Computed values

Ag3O5Rb11 in R-3m was studied in r2SCAN+rVV10, where its width of the clear window above the lowest plasmon equals 0.96 eV, its width of the hyperbolic range of photon energy equals 0.97 eV, its chroma C* equals 8, its lightness L* equals 39, its redness a* equals 5 and its yellowness b* equals 6.